{"compound": "BiCa3P", "space_group": "C2/m, monoclinic", "method": "r²SCAN+rVV10", "computed lowest direct bandgap [eV]": 1.44, "computed E_gap with SO coupling [eV]": 0.73}